orthorhombic AlZr₃Ge₂Te₃ (No. 25), (001) slab / r2SCAN (remark: on the first side of (001), nearest to Te and Zr) / kinetic barrier to dissociative adsorption of H₂ gas with the r2SCAN meta-GGA: 1.83 eV / E_ads(dissociated H₂, adjacent fragments, r2SCAN): 1.40 eV / transition-state energy ETS for dissociative adsorption of H₂ (r²SCAN): 1.83 eV
hexagonal Nd₃Dy (No. 194), (0001) slab / the study of a molecule's splitting in DFT (r2SCAN, on a path from the gas that only a learned potential relaxed) (remark: on (0001)) / kinetic barrier to dissociative adsorption of H₂ gas with the r2SCAN meta-GGA: 0 eV
rhombohedral Hf₃Hg₂N₂ (No. 166), (0001) slab / r2SCAN (remark: on (0001), next to Hg) / kinetic barrier to dissociative adsorption of H₂ gas with the r2SCAN meta-GGA: 1.23 eV / transition-state energy ETS for dissociative adsorption of H₂ (r²SCAN): 1.23 eV / E_ads(dissociated H₂, adjacent fragments, r2SCAN): 0.64 eV
Ti2GeSi3 (Pmma), (001) surface / r2SCAN (remark: on (001), next to Ge and Ti) / kinetic barrier to dissociative adsorption of H₂ gas with the r2SCAN meta-GGA: 0.86 eV / transition-state energy ETS for dissociative adsorption of H₂ (r²SCAN): 0.86 eV / E_ads(dissociated H₂, adjacent fragments, r2SCAN): 0.70 eV
cubic CaPdTe (No. 216), (100) slab / r2SCAN (remark: on (100), with the saddle 0.09 eV below the gas) / kinetic barrier to dissociative adsorption of H₂ gas with the r2SCAN meta-GGA: 0 eV